{"formula": "sulvanite Cu3NbSe4", "sg": "P-43m", "xc": "ensemble Monte Carlo (on r2SCAN's valleys corrected by HSE06)", "maximum of the electron velocity–field curve [10⁷ cm/s]": 0.35, "field required for 90% of maximum electron velocity [kV/cm]": 57, "μ_e along the field (Monte Carlo) [cm² V⁻¹ s⁻¹]": 99, "electron ⟨E⟩ at 20 kV/cm [eV]": 0.047, "transient electron drift velocity averaged over the initial 50 nm at 20 kV/cm [10⁷ cm/s]": 0.16, "drift velocity of electrons in an electric field of 20 kV/cm [10⁷ cm/s]": 0.168}
{"formula": "Hg2In2Se5", "sg": "C2", "case": "bands: hse06, direction: fastest, kelvin: 300, field: 20, length: 50", "xc": "ensemble Monte Carlo (on r2SCAN's valleys corrected by HSE06)", "maximum of the electron velocity–field curve [10⁷ cm/s]": 1.59, "field required for 90% of maximum electron velocity [kV/cm]": 13, "electron peak-velocity field [kV/cm]": 17, "drop in electron drift velocity from its peak to its value at twice the peak field [%]": 31, "drift velocity of electrons in an electric field of 20 kV/cm [10⁷ cm/s]": 1.55, "electron ⟨E⟩ at 20 kV/cm [eV]": 0.443}
{"formula": "ZnIn2Te4", "sg": "I-4", "case": "bands: hse06, direction: fastest, kelvin: 300, field: 100, length: 50, height: 0.34", "xc": "ensemble Monte Carlo (on r2SCAN's valleys corrected by HSE06, with an input set by hand)", "remark": "with an input chosen by hand", "maximum of the electron velocity–field curve [10⁷ cm/s]": 1.09, "field required for 90% of maximum electron velocity [kV/cm]": 9.7, "electron peak-velocity field [kV/cm]": 13, "drop in electron drift velocity from its peak to its value at twice the peak field [%]": 25, "drift velocity of electrons in an electric field of 100 kV/cm [10⁷ cm/s]": 0.47, "electron ⟨E⟩ at 100 kV/cm [eV]": 0.509}
{"formula": "rhombohedral ScInTe3", "sg": "R3m", "case": "bands: hse06, direction: fastest, kelvin: 300, field: 100, length: 50", "xc": "ensemble Monte Carlo (on r2SCAN's valleys corrected by HSE06)", "maximum of the electron velocity–field curve [10⁷ cm/s]": 0.523, "field required for 90% of maximum electron velocity [kV/cm]": 62, "drop in electron drift velocity from its peak to its value at twice the peak field [%]": 14, "drift velocity of electrons in an electric field of 100 kV/cm [10⁷ cm/s]": 0.52, "electron ⟨E⟩ at 100 kV/cm [eV]": 0.122, "transient electron drift velocity averaged over the initial 50 nm at 100 kV/cm [10⁷ cm/s]": 0.57}